Calculated properties

DFT (PBE) run on Ba2AlNbO6 (barium aluminum niobate) (space group P4/mmm) finished: unit cell volume (Z = 1) = 132.5 Å³, volume per atom = 13.25 Å³
PET-MAD-S 1.6 (machine-learned potential) run on VWGe2Si2 (space group C2/m) finished: unit cell volume (12 atoms) = 164.9 Å³
DFT (PBEsol) run on intermetallic Mg3Ir2RhGa3 (space group P-62m) finished: unit cell volume = 137.9 Å³, number of atoms in the cell = 9
r2SCAN meta-GGA run on intermetallic Nb4Ni (space group C2/m) finished: unit cell volume (10 atoms) = 165.2 Å³
PET-OMat-S (machine-learned potential) run on D03 WTa3 (space group Fm-3m) finished: unit cell volume (Z = 4) = 282.4 Å³
rev-vdW-DF2 run on rock salt strontium polonide finished: unit cell volume = 321.6 Å³, number of atoms in the cell = 8
PET-OMAD-S (machine-learned potential) run on CuAgAu2In2Al2Te8 (space group C2) finished: unit cell volume (32 atoms) = 975.9 Å³
r2SCAN meta-GGA run on magnesium beryllium arsenide (MgBe2As2) (space group P-3m1) finished: unit cell volume = 79.36 Å³, number of atoms in the cell = 5
SevenNet-0 (machine-learned potential) run on iron cobalt silicide (Fe2CoSi) (space group I-4m2) finished: unit cell volume (8 atoms) = 88.24 Å³
AM05 run on Y2C (space group Cmcm) finished: unit cell volume (Z = 4) = 273.6 Å³
r2SCAN meta-GGA run on lutetium aluminum oxide (LuAl3O6) (space group P21/c) finished: unit cell volume = 759.2 Å³, number of formula units Z = 8, volume per atom = 9.490 Å³
r²SCAN+D3(BJ) run on niobium vanadium sulfide (Nb3VS10) (space group Pm) finished: unit cell volume (Z = 1) = 313.1 Å³
r2SCAN meta-GGA run on Sn5TeS4 (space group Pnma) finished: unit cell volume = 1101 Å³, number of formula units Z = 4
HSE06 hybrid DFT run on ZrCu2 (space group Cmcm) finished: unit cell volume (Z = 4) = 190.2 Å³, volume per atom = 15.85 Å³
r²SCAN+D3(BJ) run on α-AuO2F6 finished: unit cell volume = 117.6 Å³, number of atoms in the cell = 9
DFT-LDA run on Cs2SnPCl (space group P-6m2) finished: unit cell volume (5 atoms) = 194.3 Å³, volume per atom = 38.86 Å³